Computed values

At the r2SCAN+U level, Co₃Mn(PO₄)₄ (space group Pm) shows a b-axis hole effective mass of 0.69 m_0 and an effective mass of holes in the a direction of 3.5 m_0.
According to r2SCAN+rVV10, LiInSnCl₆ (space group P3̄1c) has an effective hole mass parallel to the ab plane of 1.2 m_0 and a c-axis hole mass m_h,c of 0.60 m_0.
At the r2SCAN+U level, Ca₃NiMnO₆ (space group R3̄c) shows an effective hole mass parallel to the ab plane of 5.1 m_0 and a c-axis hole mass m_h,c of 3.3 m_0.
According to r2SCAN+rVV10, K₂RuBr₂Cl₄ (space group Fmmm) has a b-axis hole effective mass of 1.5 m_0 and a c-axis hole mass m_h,c of 1.7 m_0.
According to r2SCAN meta-GGA, RbZn(HSeO₃)₂Br (space group P2/c) has a hole effective mass at 3° from the c axis of 2.2 m_0, an effective mass of holes at 3° to the bc-plane normal of 2.8 m_0 and a b-axis hole effective mass of 4.9 m_0.
According to r2SCAN+rVV10, Cs2CePm2Se6 (space group C2/m) has a hole effective mass at 4 degrees from the crystallographic a direction of 1.0 m_0, a b-axis hole effective mass of 1.3 m_0 and a hole eff. mass (4° from ab-plane normal) of 7.8 m_0.
According to r2SCAN+U, Mn₈O₁₀Cl₃ (space group P1) has a hole effective mass at 4° from the c axis of 14 m_0.
At the r2SCAN+rVV10 level, CsAgBrCl (space group P4/nmm) shows an effective hole mass parallel to the ab plane of 0.71 m_0.